Computed values

According to DFT-PBEsol, MgCdO2 [P4/mmm] has a calculated band gap E_g of 0.3 eV.

At the DFT-HSE06 level, BeIn2F4 [Pnma] shows a calculated band gap E_g of 3.1 eV.